crystal	symmetry	method	result
MoSi3C4	#156	PBEsol	conventional cell volume (8 atoms) 87.33 Å³; volume per atom 10.92 Å³
In2Ge2Te	I41/amd	r2SCAN+rVV10	conventional cell volume (20 atoms) 609.0 Å³